Formula & Symmetry & Method & Remark & Result \\
\hline
La$_{3}$GaO$_{6}$ & Cmc2$_{1}$ & r²SCAN & - & calculated density 6.12 g/cm3; ΔE vs. competing phases -6 meV per atom; energy of cohesion 6.51 eV per atom \\
amorphous Bi$_{2}$O$_{3}$–Al$_{2}$O$_{3}$–Nb$_{2}$O$_{5}$ (58 mol% Bi$_{2}$O$_{3}$, 34 mol% Al$_{2}$O$_{3}$, 8 mol% Nb$_{2}$O$_{5}$) & - & r2SCAN+rVV10 & a learned potential made the glass & mass density (ρ) 6.752 g/cm3; modulus of elasticity in tension 60.897 GPa; average cation coordination 4.820; avg. bond length 2.100 Å; ΔE$_{f}$ -2.102 eV per atom \\
Mg$_{6}$CdZn & I4/mmm & r²SCAN & - & calculated density 3.199 g/cm3; average nearest-neighbor distance 2.997 Å; a-axis lattice constant 4.515 Å; c lattice constant 16.48 Å; ⟨d⟩ from the Cd site to its 8 NNs 2.937 Å \\
Fe$_{80.2}$Si$_{8.6}$B$_{11.2}$ glass (at.%) & - & r²SCAN & a learned potential made the glass & mass density (ρ) 7.17 g/cm3 \\